ferroelectric orthorhombic zirconium dioxide, vanadium substitutional on zirconium by the study of a defect in HSE06 (with r2SCAN's lattice and size correction) => HSE06 donor charge transition level below the conduction band minimum 3.74 eV, defect acceptor ionization energy E_A − E_V calculated with HSE06 2.46 eV, ionisation energy of the defect's deepest level with respect to the nearer band edge (HSE06) 2.46 eV
zinc iodide (P1), Te_{I} center by the study of a defect in HSE06 (on r2SCAN+rVV10's structures) => HSE06 donor charge transition level below the conduction band minimum 2.85 eV, defect acceptor ionization energy E_A − E_V calculated with HSE06 0.70 eV, ionisation energy of the defect's deepest level with respect to the nearer band edge (HSE06) 0.70 eV
ZnIn2SnP4 (I-42m), O_{P} center by the study of a defect in HSE06 (with r2SCAN's lattice and size correction) => HSE06 donor charge transition level below the conduction band minimum 0.43 eV, ionisation energy of the defect's deepest level with respect to the nearer band edge (HSE06) 0.43 eV
Ba2Sn3O8 (C2/m), O vacancy by the study of a defect in HSE06 (with r2SCAN's lattice and size correction) => HSE06 donor charge transition level below the conduction band minimum 1.47 eV, distance of the deepest anion-vacancy transition level from the closest band edge in HSE06 1.47 eV